Simulation summary

* Ba2 Sn3 Zn6 (space group P31m, trigonal), La-on-Ba substitution (La_Ba), 1 in every 6 substituted: HSE near-Fermi-level density of states (DOS, window half-width ≈ 0.4 eV) 0.210 states/eV per atom
* Ir₂P(110)/NiS(022̄1): r2SCAN+rVV10 interface separation energy 2.38 J/m², shortest film–substrate distance 2.29 Å, contact potential difference -0.19 eV
* Ag2 Nb1 O6 Ta1 (space group R3, rhombohedral): TASK computed bandgap energy 2.69 eV
* Nb4BC7 (space group P-6m2): MS-B86bl cell volume per atom 9.1 Å^3/atom
* C1 Ge3 (space group Imm2, orthorhombic): rev-vdW-DF2 near-Fermi-level density of states (DOS, window half-width ≈ 0.2 eV) 0.090 states/eV per atom
* Al1 Au4 Ge1 (space group C2/c, monoclinic): r²SCAN unscreened plasma frequency 5.65 eV, root-mean-square Fermi velocity 8.29 ×10⁵ m/s, λ × ρ_0 13.6 ×10⁻¹⁶ Ω m², minimum plasma energy ħω_p 5.43 eV, maximum plasma energy ħω_p 5.85 eV, electrical resistivity times electron mean free path (ρ·λ) for transport along the best axis 12.8 ×10⁻¹⁶ Ω m²
* NdAlO₃(101̄4)/CdZnTe₂(100) [zincblende (110)]: r2SCAN+rVV10 interface separation energy 0.772 J/m², shortest film–substrate distance 1.96 Å, interface dipole barrier -0.648 eV
* As1 Bi1 In2 (space group I4̄2d, tetragonal): r2SCAN+rVV10 zz component of the In electric-field-gradient tensor in its principal axis system -2.81 ×10²¹ V/m², EFG asymmetry parameter η at the In site 0.82, abs(C_Q) for In 52.5 MHz, highest nuclear quadrupole resonance frequency of indium 8.26 MHz, EFG asymmetry parameter η at the Bi site 0.00
* La2MgRhO6 (space group P-1): r²SCAN net magnetization 0.10 Bohr magnetons per atom
* ullmannite-type IrSbSe, negative charge carriers (e⁻): HSE06 + SOC thermopower at 300 K for a doping level of 1e+18 cm⁻³ -659 uV/K, thermopower at 300 K for a doping level of 1e+19 cm⁻³ -461 uV/K, thermopower at 300 K for a doping level of 1e+20 cm⁻³ -268 uV/K, thermopower at 300 K for a doping level of 1e+21 cm⁻³ -111 uV/K
* Pb5C2Ge3 (space group R3m): GGA-PBEsol near-Fermi-level density of states (DOS, window half-width ≈ 0.2 eV) 0.239 states/eV per atom
* P2 Ru1 Sc6 (space group P6̄2m, hexagonal): r²SCAN ΔH_f -0.91 eV atom⁻¹